Calculated properties

A neutral cobalt vacancy (V_Co) (14-fold site) in Co5Fe2Ti (I4/mmm) (32-atom cell) was studied in DFT-PBEsol, where its electronic density of states near the Fermi level (within about 0.4 eV) equals 0.966 states/eV per atom, its spin polarization near the Fermi level equals -55.62 %, its net magnetic moment of the simulation cell (spin only) equals 42.63 Bohr magnetons and its maximum site-projected spin moment equals 2.695 Bohr magnetons.
Within DFT-HSE06, RbSbTe2 (R-3m) is found to have a calculated minimum direct band gap of 1.64 eV.
GaAg2Sr (P63/mmc) was studied in DFT-r2SCAN, where its V_zz(Ga) equals 6.82 ×10²¹ V/m², its Ga quadrupolar asymmetry parameter η_Q equals 0.00, its modulus of the gallium nuclear quadrupole coupling e²Qq/h equals 28.2 MHz and its highest ν_NQR(Ga) equals 14.1 MHz.
Within DFT-r2SCAN, RhCdF6 (R-3) is found to have a linear pressure coefficient of E_g of -28.1 meV/GPa, a calculated slope of E_g versus the natural logarithm of volume of 0.74 eV, a calculated direct band gap deformation potential ∂E_g,dir/∂ln V of 0.78 eV, a d ln M/d ln V of 0.04 and a bulk modulus (K) of 26.4 GPa.